Computed values

Q: What does PBEsol give for orthorhombic Ta3Pb [Cmmm]?
A: The a is 6.260 angstrom, the b-axis length is 6.451 angstrom, the lattice parameter c is 3.703 angstrom, the mass per unit volume is 16.66 g/cm^3, the mean nearest-neighbour distance is 2.912 angstrom and the average distance from Pb to its 12 nearest neighbors is 3.000 angstrom.

Task: estimate the r2SCAN+rVV10 result for trigonal TiSnPtSe6 [P312] (external pressure of 6 GPa).
Answer: a 6.289 angstrom, lattice parameter c 5.566 angstrom, mass per unit volume 7.278 g/cm^3, mean nearest-neighbour distance 2.531 angstrom, minimum first-shell distance around Sn 2.648 angstrom and longest center-to-vertex distance in the Sn coordination polyhedron 2.648 angstrom